First-principles data

compound & symmetry & system & functional & remark & result \\
\hline
RuNdSi$_2$ & P2$_1$/m & - & r2SCAN & - & Nd 5d contribution to N(E$_F$) in states per eV per Nd atom 0.55; Ru 4d contribution to N(E$_F$) in states per eV per Ru atom 0.45; Si 3p contribution to N(E$_F$) in states per eV per Si atom 0.21 \\
B$_3$PAsSb & P3m1 & - & r2SCAN & - & lowest zone-centre optic mode frequency (negative when imaginary) 107.6 cm^-1; directionally averaged lattice thermal conductivity κ$_L$ at room temperature 181.2 W/m·K; κ$_L$ (⊥ c, 300 K) 221.8 W/m·K; c-axis component of the lattice thermal conductivity tensor at room temperature 99.88 W/m·K; average κ$_L$ at room temperature (isotopically pure) 211.5 W/m·K \\
Ca$_3$Cr$_2$Se$_6$O$_{18}$ & R-3c & - & r2SCAN+U & - & heat of formation -1.8 eV/atom \\
InLaGe$_2$ & P4$_2$mc & - & r2SCAN & - & electronic density of states at the Fermi level N(E$_F$) 0.23 per eV per atom \\
ZnMg$_2$O$_3$ & P-6m2 & (0001) in-plane biaxial strain of +1% & rigid-ion Morse (force field) & - & strain energy 1.800 meV/atom; mean biaxial stress (tension positive) 2.526 GPa \\
Ni$_{12}$TaSi$_3$ & P4/mmm & - & r2SCAN & - & N(E$_F$) including spin-orbit coupling 0.21 per eV per atom; spin-orbit-corrected cohesive energy E$_{coh}$ 5.17 eV/atom \\
Al$_2$Fe$_3$Si$_4$ & Cmcm & - & r2SCAN & - & electronic density of states at the Fermi level N(E$_F$) 0.17 per eV per atom \\
Zn$_3$AgY$_2$ & Fmmm & - & r2SCAN & - & imaginary part of the dielectric constant due to interband transitions at 3 eV 5.1; imaginary part of the dielectric constant due to interband transitions at 5 eV 7.2 \\
SrAuO2 & Pmma & - & r2SCAN & - & width of the energy range where the principal components of Re ε differ in sign 2.50 eV; average interband ε₂ between 800 and 2500 nm 0.08 \\
CuAg$_2$AsSe$_4$ & I-4 & negative charge carriers (e⁻) & HSE06 with spin–orbit coupling & - & max. power factor/τ (Seebeck magnitude ≥ 100 μV/K, T = 300 K) 1.1 ×10¹⁰ W/(m K² s); max. power factor/τ (Seebeck magnitude ≥ 100 μV/K, T = 600 K) 13 ×10¹⁰ W/(m K² s) \\
NpSrNaCl$_6$ & P-31c & - & r2SCAN+U & - & Np local moment 3.70 Bohr magnetons \\
silicon/a-Sn$_{0.7}$Al$_{0.3}$O$_{1.85}$ interface & - & - & r2SCAN & a learned potential made the glass; this method failed its lab check & gate insulator density ρ$_{ins}$ 5.359 g/cm^3; high-frequency dielectric constant of the insulator 3.628 \\
AuAg$_4$Ca & F-43m & - & r2SCAN & - & closest Ag–Ag contact distance 2.75 Å; d$_{NN}$(Ag–Au) 3.23 Å; d$_{NN}$(Ca–Ag) 3.23 Å \\
Sr$_4$Ba$_3$O$_7$ & Immm & - & r2SCAN & - & maximum phonon frequency 451 cm^-1; highest long-wavelength LO phonon frequency ω$_{LO}$ 451 cm^-1; mean phonon frequency 190 cm^-1; Debye temperature Θ$_D$ based on the mean phonon frequency ⟨ω⟩ 365 K; maximum phonon gap width Δω$_{max}$ 0 cm^-1; zero-point energy correction 35.4 meV/atom \\
In$_3$Pt & Pnma & - & r2SCAN & - & Pt 5d contribution to N(E$_F$) in states per eV per Pt atom 0.19; In 5s contribution to N(E$_F$) in states per eV per In atom 0.085; In 5p contribution to N(E$_F$) in states per eV per In atom 0.20 \\
U$_2$Cs$_2$S$_5$ & Cmce & - & r2SCAN+rVV10 & - & heat of formation -1.8 eV/atom \\
Y2Ir2Si2C & C2/m & - & r2SCAN & - & elastic stiffness C46 3.2 GPa \\
Ga$_3$VTi$_2$ & Immm & - & r2SCAN & - & magnetic transition temperature from mean-field theory (MFT) 364 K; θ$_{CW}$ -237 K; bandwidth of spin-wave excitations 316 meV; largest spin-wave velocity 140 km/s \\
Mo$_8$O$_{15}$N & P1 & - & r2SCAN & - & shear modulus 125 GPa; Young's modulus 324 GPa \\
Mn4Cu2Ga3 & P-6m2 & - & r2SCAN & - & Mn 3d contribution to N(E$_F$) in states per eV per Mn atom 0.55; Cu 3d contribution to N(E$_F$) in states per eV per Cu atom 0.12; Ga 4s contribution to N(E$_F$) in states per eV per Ga atom 0.038; Ga 4p contribution to N(E$_F$) in states per eV per Ga atom 0.32 \\
Sr3Y2Ge3O12 & Ia-3d & - & r2SCAN & - & bulk modulus K 113 GPa \\
AgNa$_2$Cl$_3$ & Immm & (001) in-plane biaxial strain of -1% & PBEsol & - & strain energy 0.682 meV/atom; mean biaxial stress (tension positive) -0.517 GPa \\
dolomite-type SrSn(BO3)2 & R-3 & - & r2SCAN & - & heat of formation -2.6 eV/atom \\
NiPtGe2 & P21/m & - & r2SCAN & - & mean Bader charge on nickel atoms -0.06 e; mean Bader charge on platinum atoms -0.73 e; mean Bader charge on germanium atoms 0.39 e \\
YNaSiS$_4$ & P2$_1$/m & - & r2SCAN & - & heat of formation -1.6 eV/atom \\
LaPtGe$_2$Sn & I4mm & - & r2SCAN & - & lowest zone-centre optic mode frequency (negative when imaginary) 60.23 cm^-1 \\
Fe2RhSn & F-43m & - & r2SCAN & - & Rh local moment 0.40 Bohr magnetons; Sn local moment -0.05 Bohr magnetons \\
ZnCu$_2$SiSe$_2$S$_2$ & Fmm2 & T/K = 600 & r2SCAN & - & lattice contribution to the thermal conductivity parallel to a 2.6 W/m·K; b-axis lattice thermal conductivity 2.9 W/m·K; κ$_L$ along c 2.5 W/m·K \\
SiSe$_2$F$_5$ & C2/m & strained +0.75% in shear between [100] and [010] & rVV10 & - & lowest zone-centre optic mode frequency (negative when imaginary) 50.11 cm^-1 \\
NiAl$_8$MoTiTa & P3m1 & - & N12-SX & doubtful: it includes the strain energy of another functional's geometry & mixing enthalpy with respect to P3m1 Ta$_2$MoAl$_8$Ni and P3m1 Ti$_2$MoAl$_8$Ni -7.009 meV/atom \\
TaSn$_2$Se$_4$Te$_2$ & P3m1 & - & LAK & doubtful: it includes the strain energy of another functional's geometry & heat of formation -0.1 eV/atom \\
Al$_2$Ba & Imma & - & r2SCAN & - & real part of the dielectric function at 633 nm 5.0; dielectric loss factor ε″ at 633 nm wavelength 27 \\